Calculated properties

Crystal & Space group & Method & Mean Bader charge (Pb) [e] & Mean Bader charge (I) [e] & Mean Bader charge (F) [e] \\
\hline
orthorhombic Pb4IF7 & Cmcm, #63 & DFT-r2SCAN & 1.56 & -0.66 & -0.80 \\